First-principles data

black As by r2SCAN+rVV10 => E_hull 0.0 meV atom⁻¹, cohesive energy 3.06 eV per atom, DOS at EF 0.005 per eV per atom, bare linear specific-heat coefficient γb 0.012 mJ/(mol K²), ρ 5.28 g/cm^3; vs observed: density 5.577 g/cm³ (arsenolamprite, X-ray density); As (R-3m): cohesive energy 3 eV per atom (sublimation energy), Sommerfeld coefficient 0.19 mJ/(mol K²) (low-temperature calorimetry)
tetragonal Ni3Pt4Si (No. 139) by r2SCAN meta-GGA => E_hull 74 meV atom⁻¹, cohesive energy 5.45 eV per atom, DOS at EF 1.00 per eV per atom, bare linear specific-heat coefficient γb 18.88 mJ/(mol K²), ρ 15.53 g/cm^3, E_form (SOC) -0.271 eV per atom
cubic V6NiPt (No. 200) by r2SCAN meta-GGA => E_hull 21 meV atom⁻¹, cohesive energy 5.12 eV per atom, DOS at EF 1.08 per eV per atom, bare linear specific-heat coefficient γb 20.32 mJ/(mol K²), ρ 8.82 g/cm^3, E_form (SOC) -0.328 eV per atom
monoclinic La2Cu2Si (No. 12) by r2SCAN meta-GGA => E_hull 60 meV atom⁻¹, cohesive energy 4.48 eV per atom, DOS at EF 0.70 per eV per atom, bare linear specific-heat coefficient γb 8.30 mJ/(mol K²), ρ 6.21 g/cm^3
cubic PdAlSi (No. 216) by r2SCAN meta-GGA => E_hull 120 meV atom⁻¹, cohesive energy 4.62 eV per atom, DOS at EF 0.32 per eV per atom, bare linear specific-heat coefficient γb 2.25 mJ/(mol K²), ρ 5.53 g/cm^3
tetragonal HfZrZn (No. 107) by r2SCAN meta-GGA => E_hull 17 meV atom⁻¹, cohesive energy 4.71 eV per atom, DOS at EF 0.72 per eV per atom, bare linear specific-heat coefficient γb 5.10 mJ/(mol K²), ρ 9.29 g/cm^3, E_form (SOC) -0.200 eV per atom
monoclinic Ba6Y3Cu6Co3O22 (No. 10) by r2SCAN+U => E_hull 17 meV atom⁻¹, DOS at EF 0.09 per eV per atom, bare linear specific-heat coefficient γb 8.8 mJ/(mol K²), ρ 6.33 g/cm^3
HfMoMn4 (F-43m) by r2SCAN meta-GGA => E_hull 82 meV atom⁻¹, cohesive energy 4.16 eV per atom, DOS at EF 0.64 per eV per atom, bare linear specific-heat coefficient γb 9.06 mJ/(mol K²), ρ 9.20 g/cm^3, E_form (SOC) -0.016 eV per atom
orthorhombic CuInPoSe (No. 24) by r2SCAN+rVV10 => E_hull 60 meV atom⁻¹, cohesive energy 3.28 eV per atom, DOS at EF 0.004 per eV per atom, bare linear specific-heat coefficient γb 0.04 mJ/(mol K²), ρ 6.83 g/cm^3, E_form (SOC) -0.255 eV per atom
CaFe4Sb12 skutterudite by r2SCAN meta-GGA => E_hull 47 meV atom⁻¹, cohesive energy 3.10 eV per atom, DOS at EF 0.25 per eV per atom, bare linear specific-heat coefficient γb 10.2 mJ/(mol K²), ρ 7.36 g/cm^3, E_form (SOC) -0.079 eV per atom; vs observed: Sommerfeld coefficient 118 mJ/(mol K²) (filled skutterudite, C/T extrapolated to 0 K)
CaNiCu11 (C2/m) by r2SCAN meta-GGA => E_hull 26 meV atom⁻¹, cohesive energy 3.84 eV per atom, DOS at EF 0.36 per eV per atom, bare linear specific-heat coefficient γb 11.2 mJ/(mol K²), ρ 7.93 g/cm^3
Ba4Mg3In2 (C2/m) by r2SCAN meta-GGA => E_hull 75 meV atom⁻¹, cohesive energy 2.27 eV per atom, DOS at EF 0.59 per eV per atom, bare linear specific-heat coefficient γb 12.42 mJ/(mol K²), ρ 4.02 g/cm^3